Computed values

At the r2SCAN level, InGaO3 II shows a unit cell volume of 115.0 Å³ and a number of formula units Z of 2. At the rVV10 level, In2NCl (No. 156) shows a unit cell volume (16 atoms) of 387.6 Å³ and a volume per atom of 24.23 Å³. At the PET-MAD-S 1.6 (machine-learned potential) level, Au3SbSe4 (No. 215) shows a unit cell volume (8 atoms) of 188.6 Å³ and a volume per atom of 23.57 Å³. According to HSEsol, Sc6Sn2As (No. 189) has a unit cell volume of 194.6 Å³, a number of formula units Z of 1 and a volume per atom of 21.63 Å³. According to MS0, Pb2HfZrO6 (No. 1) has a unit cell volume of 144.3 Å³ and a number of formula units Z of 1. According to HSE06+D3, NaCrSi2O6 (C2/c) has a unit cell volume (Z = 4) of 411.2 Å³ and a volume per atom of 10.28 Å³. At the LDA level, Si2N2O (No. 36) shows a unit cell volume of 232.3 Å³ and a number of formula units Z of 4. At the r2SCAN level, Ir2In5 (No. 15) shows a unit cell volume (28 atoms) of 578.8 Å³. According to r2SCAN, Ga3TeS3 (No. 217) has a unit cell volume (Z = 8) of 1140 Å³ and a volume per atom of 20.36 Å³. At the rVV10 level, C16H11BrO (No. 14) shows a unit cell volume (116 atoms) of 1190 Å³ and a volume per atom of 10.25 Å³. At the r²SCAN+U level, Li2NiO3 (No. 12) shows a unit cell volume (Z = 4) of 188.9 Å³. At the rev-vdW-DF2 level, CrMnSe4 (No. 12) shows a unit cell volume (Z = 2) of 239.5 Å³. At the WC level, Rb6O2ClBr (No. 65) shows a unit cell volume of 625.3 Å³ and a number of atoms in the cell of 20. According to HSEsol, CdCu2ZnO4 (P-42m) has a unit cell volume of 90.24 Å³, a number of atoms in the cell of 8 and a volume per atom of 11.28 Å³. At the PBEsol level, SnTiN2 (No. 46) shows a unit cell volume of 237.0 Å³, a number of formula units Z of 4 and a volume per atom of 14.81 Å³. At the PBEsol level, Ga2NP (No. 156) shows a unit cell volume (Z = 1) of 62.09 Å³. At the rev-vdW-DF2 level, 2H-WTe2 (No. 194) shows a unit cell volume of 152.8 Å³ and a number of formula units Z of 2. At the HISS level, Lu3Ru2In (No. 123) shows a unit cell volume of 123.2 Å³ and a number of formula units Z of 1. According to r2SCAN, Ca2ScNbO6 (No. 123) has a unit cell volume (Z = 1) of 129.2 Å³ and a volume per atom of 12.92 Å³. At the GFN1-xTB (tight binding) level, Si5Ge4Sn (No. 160) shows a unit cell volume (hexagonal axes) of 709.8 Å³ and a number of formula units Z of 3. At the r2SCAN level, Ir3Pd5 (No. 65) shows a unit cell volume of 234.3 Å³ and a number of atoms in the cell of 16. According to SevenNet-0 (machine-learned potential), L10 NiPt (No. 123) has a unit cell volume (2 atoms) of 26.77 Å³ and a volume per atom of 13.38 Å³. According to r2SCAN, MgSc2S4 (Fd-3m) has a unit cell volume of 1213 Å³, a number of formula units Z of 8 and a volume per atom of 21.66 Å³. According to vdW-DF-C09, ZnCuO2 (No. 123) has a unit cell volume of 37.61 Å³, a number of formula units Z of 1 and a volume per atom of 9.403 Å³.